Calculated properties

[r2SCAN with HSE06 band edges] Au3SbS3 in R3c, substitutional selenium impurity at the sulfur site, at the chemical potential limit most favorable to the defect: formation energy ΔEf with the Fermi level at the center of the bandgap = 0.06 eV